## Cu(BF4)F2 in C2/m, start: r²SCAN
spin-polarised G0W0@r2SCAN (with r2SCAN+U's spin-orbit coupling added) results
QP gap E_g (G0W0/r2SCAN, with spin-orbit interaction): 3.02 eV
exchange splitting of the conduction band edge from G0W0 on top of r2SCAN including spin-orbit coupling: 0.00 eV
onset of unoccupied d states measured from the conduction band bottom (G0W0+SOC, r2SCAN starting point): 0.00 eV